- Na6PuO6 (space group R-3, #148): r2SCAN+U saturation magnetisation μ_0M_s 0.13 T
- C13H12N4O (space group P-1, #2): r2SCAN+rVV10 effective electron mass at 8° to the b* axis 1.8 m0, effective electron mass at 2° to the [101] direction 3.6 m0, effective electron mass at 25° to the [10−1] direction 42 m0